r²SCAN run on RaPdH2 (P3_121) finished: Raman shift of the most intense peak = 1497 cm^-1, Raman scattering efficiency of the strongest peak above 50 cm⁻¹ = 71274.4 10⁻⁹ per cm and steradian, total Raman scattering efficiency above 50 cm⁻¹ (excluding LO modes) = 191790 10⁻⁹ per cm and steradian, area of the strongest Raman peak normalized to the total area above 50 cm⁻¹ (LO phonons omitted) = 37 %, frequency of the highest optical mode at q = 0 neglecting LO–TO splitting = 1497 cm^-1
r²SCAN run on NbTaN2 (P-3m1) finished: lowest zone-center optical phonon frequency (negative if imaginary) = 175.1 cm^-1, phonon-induced electrical resistivity parallel to the basal plane at 300 K = 20.12 μΩ cm, 300 K lattice-scattering resistivity along c = 25.80 μΩ cm, λ = 0.382, electron MFP at 300 K = 8.849 nm